Calculated properties

With r²SCAN+rVV10 with HSE06 band edges, we obtain for Cs-site Ba in Cs1 Ho1 Te3 Zn1 [Cmcm, orthorhombic] (in the growth environment that most promotes this defect) a defect formation energy at the valence band maximum (q = +1) of -0.43 eV and a defect formation energy at the valence band maximum (q = -1) of 3.28 eV.

Calculations on Bi2 Hf1 Sr1 [R-3m, rhombohedral] with r²SCAN+rVV10 yield an average Bader volume of Sr of 20.7 Å³, an average Bader volume of Hf of 17.6 Å³ and an average Bader volume of Bi of 43.7 Å³.